[PET-OMat-S (machine-learned potential)] rhombohedral Zr₅CN₄ (R3̄m, No. 166): unit cell volume (hexagonal axes) = 370.1 Å³, number of atoms in the cell = 30, volume per atom = 12.34 Å³
[PET-OMat-S (machine-learned potential)] monoclinic palladium cobalt nickel boride (PdCoNi₂B₄) (Pm, No. 6): unit cell volume = 69.03 Å³, number of formula units Z = 1